With DFT-HSE06, we obtain for samarium incorporated on the cadmium sublattice in ordered CdTe0.5Se0.25S0.25 (I-42m) (remark: 4f levels left out) a transition level above valence band (+1/0) of 1.36 eV and a transition level below conduction band (+1/0) of 0.01 eV.

With DFT-r2SCAN, we obtain for the complex formed by a germanium monovacancy and hafnium incorporated on the germanium sublattice in hexagonal germanium(IV) oxide (remark: Hf_Ge–v_Ge(-2) can rearrange into a lower defect; Hf_Ge–v_Ge(-4) may not be converged) a transition level above valence band (-2/-4) of 3.65 eV.